Simulation summary

When KRaAsS4 [P21/m] is calculated with r2SCAN+rVV10, the mean atomic volume is 29.4 Å³/atom.
When In5Al3N8 [Cm] is calculated with DFT-PBEsol, the lowest q = 0 optical phonon frequency ν_opt (minus sign if imaginary) is 69.69 cm^-1.
We ran r2SCAN+rVV10 on monoclinic Tl2InPaSe4 [P2/m] and found that its Pa-site μ_spin magnitude (incl. SOC) is 0.58 μB.
We ran DFT-r2SCAN on trigonal Ho2O2Se [P-3m1] (temp. 300 K) and found that its lattice contribution to the thermal conductivity parallel to a is 18 W/mK, its lattice thermal conductivity along the b axis is 18 W/mK and its κL,c is 11 W/mK.
We ran M05 on orthorhombic AtCl3 [Cmc21] ([100], [001] shear strain component = +5.4%) and found that its calculated band-gap energy is 3.29 eV.
We ran DFT-HSE06 on hexagonal Ti2PtLiIn2 [P-6m2] (same cell size and shape as Ti2PtPdIn2) and found that its DOS near EF (about ±0.2 eV) is 0.542 states/eV per atom.
We ran DFT-r2SCAN on orthorhombic Cr5NiRh6 [Immm] and found that its electric field gradient (EFG) Vzz at nickel nuclei is 1.32 ×10²¹ V/m², its nickel electric field gradient (EFG) asymmetry parameter is 0.77, its abs(CQ) for Ni is 5.17 MHz and its highest ν_NQR(Ni) is 2.83 MHz.
When AgAsSe3F6 [C2/m] is calculated with r2SCAN+rVV10, the hole effective mass perpendicular to the ab plane is 1.7 m₀, the hole mass along the b-axis is 9.5 m₀ and the effective mass of holes in the a direction is 21 m₀.